Simulation summary

Zn3As2 (space group Pn-3m) was studied in r2SCAN meta-GGA, where its unit cell volume (10 atoms) equals 200.9 Å³ and its volume per atom equals 20.09 Å³.
WTeSe (space group P63mc) was studied in optB86b-vdW, where its volume of the conventional unit cell (6 atoms) equals 137.2 Å³.
Cu4HfZrSe6 (space group Pm, monoclinic) was studied in r2SCAN+D3(BJ), where its unit cell volume equals 255.8 Å³ and its number of atoms in the cell equals 12.
Sc5AsSe4 (space group Immm, orthorhombic) was studied in r2SCAN meta-GGA, where its unit cell volume equals 408.0 Å³ and its number of formula units Z equals 2.